Calculated properties

Crystal & Space group & Functional & Local spin moment on Eu [μB] \\
\hline
europium hexaboride & Pm-3m & optB86b-vdW & 6.66 \\